First-principles data

paraelectric SbSI [Pnma] | rev-vdW-DF2 | elastic constant C13 9.5 GPa
hcp Y [P63/mmc, #194] | vdW-DF-cx | elastic constant C13 22.8 GPa [measured: C13 21 GPa]
NaPt2S3 [R-3m, #166] | DFT (PBEsol) | elastic constant C13 20.32 GPa | elastic constant C33 39.43 GPa | elastic constant C44 7.03 GPa | Poisson's ratio (Hill average) 0.314 | longitudinal speed of sound in a polycrystal 3.000 km/s | transverse speed of sound in a polycrystal 1.563 km/s
Ra2SH2 [I4/mmm] | DFT (PBEsol) | elastic constant C13 21.26 GPa | elastic constant C33 76.99 GPa | elastic constant C44 11.54 GPa | median energy of the optical transitions 5.745 eV | Poisson's ratio (Hill average) 0.310 | longitudinal speed of sound in a polycrystal 2.982 km/s
TaCoIr2 [I-4m2, #119] | DFT (PBEsol) | elastic constant C13 220.9 GPa | elastic constant C33 516.3 GPa | elastic constant C44 190.4 GPa | Poisson's ratio (Hill average) 0.282 | longitudinal speed of sound in a polycrystal 5.343 km/s | transverse speed of sound in a polycrystal 2.943 km/s
PtPdAgSi [P4mm, #99] | DFT (PBEsol) | elastic constant C13 135.8 GPa | elastic constant C33 217.2 GPa | elastic constant C44 56.02 GPa | Drude plasma energy (mean over directions) 5.860 eV | Drude plasma energy (in the basal plane) 5.845 eV | Drude plasma energy (along c) 5.891 eV
Sr4ZnCdSi4O2S12 [P-4, #81] | hybrid DFT (HSE06) | elastic constant C13 23.22 GPa | elastic constant C33 75.33 GPa | elastic constant C44 8.91 GPa | Poisson's ratio (Hill average) 0.332 | longitudinal speed of sound in a polycrystal 4.578 km/s | transverse speed of sound in a polycrystal 2.294 km/s
GaAlB2N4 [R3m, #160] | DFT (PBEsol) | elastic constant C13 107.3 GPa | elastic constant C33 677.8 GPa | elastic constant C44 115.7 GPa | Poisson's ratio (Hill average) 0.270 | Vickers hardness (empirical estimate) 20.60 GPa | longitudinal speed of sound in a polycrystal 10.01 km/s